* W$_{0.25}$Ta$_{0.75}$Se$_2$ (P6$_3$/mmc, no. 194), statistically disordered mixed crystal: r2SCAN+rVV10 mean first-shell distance R for Ta–Se pairs 2.59 Å, mean first-shell distance R for W–Se pairs 2.56 Å